Simulation summary

We ran r²SCAN on Li2PdAl (space group F-43m) and found that its plasma energy is 7.64 eV, its RMS Fermi velocity is 9.46 ×10⁵ m/s and its resistivity–mean free path product (ρλ) is 8.23 ×10⁻¹⁶ Ω m².
When SrNi2P2 (space group I4/mmm) is calculated with r²SCAN, the plasma energy is 4.88 eV, the RMS Fermi velocity is 5.10 ×10⁵ m/s, the resistivity–mean free path product (ρλ) is 10.8 ×10⁻¹⁶ Ω m², the smallest principal plasma frequency is 3.05 eV, the maximum plasma frequency is 5.58 eV and the product of resistivity and electron mean free path along the most favourable axis is 8.33 ×10⁻¹⁶ Ω m².
We ran r²SCAN on Hf6BP2 (space group P-62m) and found that its plasma energy is 2.68 eV, its RMS Fermi velocity is 4.57 ×10⁵ m/s, its resistivity–mean free path product (ρλ) is 32.5 ×10⁻¹⁶ Ω m², its smallest principal plasma frequency is 1.49 eV, its maximum plasma frequency is 4.14 eV and its product of resistivity and electron mean free path along the most favourable axis is 14.1 ×10⁻¹⁶ Ω m².
We ran r²SCAN on Hf2Al4C5 (space group R-3m) and found that its plasma energy is 2.32 eV, its RMS Fermi velocity is 3.82 ×10⁵ m/s, its resistivity–mean free path product (ρλ) is 41.6 ×10⁻¹⁶ Ω m², its smallest principal plasma frequency is 1.05 eV, its maximum plasma frequency is 2.74 eV and its product of resistivity and electron mean free path along the most favourable axis is 31.6 ×10⁻¹⁶ Ω m².
When La6Ni2Ir (space group P21/c) is calculated with r²SCAN, the plasma energy is 1.85 eV, the RMS Fermi velocity is 2.09 ×10⁵ m/s, the resistivity–mean free path product (ρλ) is 32.8 ×10⁻¹⁶ Ω m², the smallest principal plasma frequency is 1.68 eV, the maximum plasma frequency is 2.00 eV and the product of resistivity and electron mean free path along the most favourable axis is 28.2 ×10⁻¹⁶ Ω m².
When Ba4Pd3Au (space group Pmm2) is calculated with r²SCAN, the plasma energy is 2.79 eV, the RMS Fermi velocity is 4.68 ×10⁵ m/s, the resistivity–mean free path product (ρλ) is 32.3 ×10⁻¹⁶ Ω m², the smallest principal plasma frequency is 2.56 eV, the maximum plasma frequency is 2.98 eV and the product of resistivity and electron mean free path along the most favourable axis is 30.1 ×10⁻¹⁶ Ω m².
We ran r²SCAN on Ba2YPtO6 (space group Fm-3m) and found that its plasma energy is 1.58 eV, its RMS Fermi velocity is 1.77 ×10⁵ m/s, its resistivity–mean free path product (ρλ) is 36.4 ×10⁻¹⁶ Ω m² and its spin polarization of the current is -100 %.
We ran r²SCAN on In2CrS4 (space group Imma) and found that its plasma energy is 0.59 eV, its RMS Fermi velocity is 2.05 ×10⁵ m/s, its resistivity–mean free path product (ρλ) is 334 ×10⁻¹⁶ Ω m², its smallest principal plasma frequency is 0.45 eV, its maximum plasma frequency is 0.71 eV and its product of resistivity and electron mean free path along the most favourable axis is 219 ×10⁻¹⁶ Ω m².
We ran r²SCAN on Rh4Ga3Sn (space group I4/mmm) and found that its plasma energy is 5.80 eV, its RMS Fermi velocity is 7.74 ×10⁵ m/s, its resistivity–mean free path product (ρλ) is 12.3 ×10⁻¹⁶ Ω m², its smallest principal plasma frequency is 5.04 eV, its maximum plasma frequency is 7.09 eV and its product of resistivity and electron mean free path along the most favourable axis is 8.29 ×10⁻¹⁶ Ω m².
When YZr5 (space group P-62m) is calculated with r²SCAN, the plasma energy is 2.99 eV, the RMS Fermi velocity is 3.53 ×10⁵ m/s, the resistivity–mean free path product (ρλ) is 21.7 ×10⁻¹⁶ Ω m², the smallest principal plasma frequency is 2.49 eV, the maximum plasma frequency is 3.21 eV and the product of resistivity and electron mean free path along the most favourable axis is 19.9 ×10⁻¹⁶ Ω m².
We ran r²SCAN on VPdPt14 (space group P4/mmm) and found that its plasma energy is 5.03 eV, its RMS Fermi velocity is 3.17 ×10⁵ m/s, its resistivity–mean free path product (ρλ) is 7.02 ×10⁻¹⁶ Ω m², its smallest principal plasma frequency is 4.60 eV, its maximum plasma frequency is 5.23 eV and its product of resistivity and electron mean free path along the most favourable axis is 6.65 ×10⁻¹⁶ Ω m².
We ran r²SCAN on MgZr2Ni9 (space group P4/mmm) and found that its plasma energy is 2.93 eV, its RMS Fermi velocity is 3.31 ×10⁵ m/s, its resistivity–mean free path product (ρλ) is 24.1 ×10⁻¹⁶ Ω m², its smallest principal plasma frequency is 2.42 eV, its maximum plasma frequency is 3.16 eV and its product of resistivity and electron mean free path along the most favourable axis is 20.6 ×10⁻¹⁶ Ω m².
We ran r²SCAN on Zr6MoAu (space group I4/mmm) and found that its plasma energy is 3.53 eV, its RMS Fermi velocity is 3.36 ×10⁵ m/s, its resistivity–mean free path product (ρλ) is 14.1 ×10⁻¹⁶ Ω m², its smallest principal plasma frequency is 3.08 eV, its maximum plasma frequency is 3.74 eV and its product of resistivity and electron mean free path along the most favourable axis is 12.7 ×10⁻¹⁶ Ω m².
We ran r²SCAN on SrMgAgSn2 (space group I-4m2) and found that its plasma energy is 4.18 eV, its RMS Fermi velocity is 8.99 ×10⁵ m/s, its resistivity–mean free path product (ρλ) is 25.7 ×10⁻¹⁶ Ω m², its smallest principal plasma frequency is 3.45 eV, its maximum plasma frequency is 4.50 eV and its product of resistivity and electron mean free path along the most favourable axis is 22.8 ×10⁻¹⁶ Ω m².
We ran r²SCAN on Y2RhIrZn (space group Imm2) and found that its plasma energy is 4.02 eV, its RMS Fermi velocity is 5.09 ×10⁵ m/s, its resistivity–mean free path product (ρλ) is 16.3 ×10⁻¹⁶ Ω m², its smallest principal plasma frequency is 3.46 eV, its maximum plasma frequency is 4.96 eV and its product of resistivity and electron mean free path along the most favourable axis is 11.1 ×10⁻¹⁶ Ω m².
We ran r²SCAN on Mg4RhSn2 (space group Cmmm) and found that its plasma energy is 4.54 eV, its RMS Fermi velocity is 7.68 ×10⁵ m/s, its resistivity–mean free path product (ρλ) is 19.5 ×10⁻¹⁶ Ω m², its smallest principal plasma frequency is 3.52 eV, its maximum plasma frequency is 5.80 eV and its product of resistivity and electron mean free path along the most favourable axis is 12.7 ×10⁻¹⁶ Ω m².